Simulation summary

According to DFT-LDA, CdHgSSe [Pmm2] has a unit cell volume of 105.7 Å³, a number of formula units Z of 1 and a volume per atom of 26.42 Å³.
At the r2SCAN meta-GGA level, Ba4Sm2Cu5SbO14 [P4/mbm] shows a unit cell volume (52 atoms) of 730.1 Å³.
According to SCAN, zinc-blende ZnO has a unit cell volume (Z = 4) of 93.76 Å³.
At the r²SCAN+rVV10 level, Cs2MgI4 [P21/m] shows a unit cell volume of 657.3 Å³ and a number of atoms in the cell of 14.
According to r2SCAN meta-GGA, Sr4Al2Ti2O11 [I4/mmm] has a unit cell volume of 454.1 Å³, a number of atoms in the cell of 38 and a volume per atom of 11.95 Å³.
According to DFT (PBEsol), La2Mg5Cd3 [C222] has a unit cell volume of 508.3 Å³, a number of formula units Z of 2 and a volume per atom of 25.42 Å³.
At the DFT (PBEsol) level, NaCl-type VO shows a unit cell volume of 70.24 Å³, a number of formula units Z of 4 and a volume per atom of 8.780 Å³.
According to r2SCAN meta-GGA, SrLa2Te2F4 [I4/mmm] has a unit cell volume (Z = 2) of 382.7 Å³.
At the DFT (PBEsol) level, LaCo4Ga [Cmmm] shows a unit cell volume of 172.0 Å³, a number of formula units Z of 2 and a volume per atom of 14.33 Å³.
According to HSE06 hybrid DFT, Y3As2 [R-3m] has a unit cell volume (hexagonal axes, Z = 3) of 418.9 Å³.
According to r2SCAN meta-GGA, Cs2Rb2Al5F19 [P4/mmm] has a unit cell volume of 398.4 Å³ and a number of formula units Z of 1.
According to r2SCAN meta-GGA, Sc5S2 [C2/c] has a unit cell volume of 567.6 Å³ and a number of formula units Z of 4.
At the PET-OMat-S (machine-learned potential) level, bilayer nickelate La3Ni2O6 shows a unit cell volume of 312.2 Å³ and a number of atoms in the cell of 22.
At the r²SCAN+U level, YMnInO5 [C2/m] shows a unit cell volume (Z = 4) of 395.8 Å³.
According to N12, BeHg4Se5 [I-4] has a unit cell volume of 524.9 Å³ and a number of formula units Z of 2.
According to WC, InAl3P4 [Amm2] has a unit cell volume (16 atoms) of 351.2 Å³.
At the DFT (PBEsol) level, CdZnO2 [P3m1] shows a unit cell volume of 55.48 Å³ and a number of atoms in the cell of 4.
According to DFT (PBE), ZrNiSi2 [Pmn21] has a unit cell volume (Z = 2) of 115.8 Å³.
According to r2SCAN meta-GGA, Y4C2F [Imma] has a unit cell volume of 531.4 Å³ and a number of formula units Z of 4.
According to PET-MAD-S 1.6+D3(BJ) (machine-learned potential), SnS2 [R-3m] has a unit cell volume (hexagonal axes) of 619.1 Å³ and a number of formula units Z of 9.
According to r2SCAN meta-GGA, LaCuO2 [P63/mmc] has a unit cell volume (8 atoms) of 144.6 Å³.
At the DFT-LDA level, KNaGa2Si2 [P4mm] shows a unit cell volume of 131.7 Å³ and a number of atoms in the cell of 6.
According to r2SCAN meta-GGA, HfAgAuIn [F-43m] has a unit cell volume (Z = 4) of 304.2 Å³ and a volume per atom of 19.01 Å³.
According to DFT (PBEsol), MnCuP4 [P2/m] has a unit cell volume (6 atoms) of 80.28 Å³.